Simulation summary

rhombohedral La3IrPt (R3) | r2SCAN meta-GGA | conventional cell volume (hexagonal axes) 1232 Å³ | number of formula units Z 9
tetragonal Sr5Pd (P4/mmm) | SevenNet-0 (machine-learned potential) | conventional cell volume 262.9 Å³ | number of formula units Z 1
hexagonal ordered ZrBr1.5Cl1.5 (P-62m) | r2SCAN+rVV10 | conventional cell volume 231.1 Å³ | number of atoms in the cell 8
Cu8TiSi3S12 (P1) | B3LYP | conventional cell volume (24 atoms) 457.4 Å³
cubic Na2PbClF6 (Fm-3m) | r2SCAN meta-GGA | conventional cell volume (40 atoms) 838.0 Å³
cubic ZnBe3Te4 (P-43m) | r2SCAN+rVV10 | conventional cell volume 190.5 Å³ | number of formula units Z 1 | volume per atom 23.81 Å³
hexagonal InGaSeTe (P63mc) | PET-MAD-S 1.6+D3(BJ) (machine-learned potential) | conventional cell volume 238.4 Å³ | number of formula units Z 2 | volume per atom 29.80 Å³
monoclinic La4GaSb (C2/c) | r2SCAN+SOC | conventional cell volume 757.7 Å³ | number of formula units Z 4
InSi5 (P4/mmm) | PET-OMAD-S (machine-learned potential) | conventional cell volume (Z = 1) 98.76 Å³
monoclinic CaHOAt (C2/m) | r2SCAN+D3(BJ) | conventional cell volume (Z = 4) 348.8 Å³
TbP3S6 (P21/m) | r2SCAN+rVV10 | conventional cell volume (20 atoms) 436.0 Å³
tetragonal YbZr2H7 (I4mm) | r2SCAN meta-GGA | conventional cell volume 178.0 Å³ | number of formula units Z 2 | volume per atom 8.900 Å³
monoclinic lanthanum pentaphosphate (P21/c) | r2SCAN meta-GGA | conventional cell volume (80 atoms) 1064 Å³ | volume per atom 13.30 Å³
orthorhombic TaMo3 (Immm) | MACE-MPA-0 (machine-learned potential) | conventional cell volume 130.1 Å³ | number of atoms in the cell 8
orthorhombic sodium niobium oxide (Pcca) | r2SCAN meta-GGA | conventional cell volume (Z = 8) 549.6 Å³
rhombohedral ordered Sn0.125Si0.875C (R3m) | DFT (PBE) | conventional cell volume (hexagonal axes) 536.7 Å³ | number of atoms in the cell 48 | volume per atom 11.18 Å³